Compound & Symmetry & Functional & Hole effective mass along [100] [m₀] & out-of-plane hole effective mass (⊥ ab) [m₀] & Hole eff. mass (b direction) [m₀] \\
\hline
AcSbS3 & P21/m, No. 11 & r²SCAN+rVV10 & 0.45 & 1.7 & 2.2 \\